DFT results

compound; symmetry; case; theory; volume [Å³ per atom]
CLu4Se3; Cmmm, orthorhombic; -; DFT (PBEsol); 19.9
C3Hf2OZr2; R-3m, rhombohedral; at 15 GPa; DFT (PBEsol); 11.6
Fe2Ir7Ru3; Fmmm, orthorhombic; -; r2SCAN meta-GGA; 13.8
BHfZr; P2/m, monoclinic; +1.6% (001) biaxial strain; DFT (PBEsol); 16.5
chalcopyrite LISe; -; -; HSE06 hybrid DFT; 26.3
AsCs2Li4Sb; Pmm2, orthorhombic; -; r2SCAN+rVV10; 28.9
Cd2Ge2PSb3; C2, monoclinic; -; DFT (PBEsol); 28.5
Ba3Co; Cmmm, orthorhombic; -; MACE-MPA-0 (machine-learned potential); 48.6